Simulation summary

Calculations on L12 Ni3Fe with GGA-PBEsol yield a lowest optical phonon frequency at Γ (imaginary shown as negative) of 211.4 cm⁻¹.